DFT results

According to DFT-PBEsol, Cd2Zn3SSe4 [R3m, #160] has a cell volume (hexagonal axes) of 719.2 Å³ and a number of formula units Z of 3.
At the rVV10 level, Ti2MnFeIr2Al2 [P-4m2] shows a cell volume of 109.7 Å³ and a number of formula units Z of 1.
According to DFT-r2SCAN, BaSrZrTiO6 [F-43m, #216] has a unit cell volume (40 atoms) of 535.8 Å³ and a volume per atom of 13.40 Å³.
At the DFT-PBEsol level, MgCdZnO3 [P3m1] shows a cell volume (6 atoms) of 64.08 Å³.